* TaC contact to Cd2SeTe(110): r2SCAN meta-GGA interfacial energy per unit area (γ_int) 1.31 J/m^2
* HfNi2Ga on c-BN(001): r2SCAN meta-GGA interfacial energy per unit area (γ_int) 3.74 J/m^2
* Ca contact to BeTe(001): r2SCAN meta-GGA interfacial energy per unit area (γ_int) -2.33 J/m^2
* AuIn2 contact to Ge(110): r2SCAN meta-GGA interfacial energy per unit area (γ_int) 0.76 J/m^2
* Cr3Ge on Ge(001): r2SCAN meta-GGA interfacial energy per unit area (γ_int) 1.78 J/m^2
* ScAl3 contact to 4H-SiC(0001): r2SCAN meta-GGA interfacial energy per unit area (γ_int) 1.50 J/m^2
* MoSi2 on Si(110), with segregated Ag: r2SCAN meta-GGA interfacial energy per unit area (γ_int) 1.84 J/m^2
* ErS contact to 4H-SiC(000-1): r2SCAN meta-GGA interfacial energy per unit area (γ_int) 1.42 J/m^2
* Er contact to Si(100): r2SCAN meta-GGA interfacial energy per unit area (γ_int) -1.82 J/m^2
* Zr2Rh contact to Si(110): r2SCAN meta-GGA interfacial energy per unit area (γ_int) -0.41 J/m^2
* TiZn2 contact to GaN(000-1): r2SCAN meta-GGA interfacial energy per unit area (γ_int) 0.44 J/m^2
* Pt contact to AlN(000-1): r2SCAN meta-GGA interfacial energy per unit area (γ_int) 1.53 J/m^2